Calculated properties

| Crystal | Space group | Functional | Result |
|---|---|---|---|
| SnTl2Ce | P4/mmm | DFT (r2SCAN) | ρλ along the worst axis 14.7 ×10⁻¹⁶ Ω m² |
| Y4Mg | R-3m | DFT (r2SCAN) | ρλ along the worst axis 77.4 ×10⁻¹⁶ Ω m²; current spin polarization 8 % |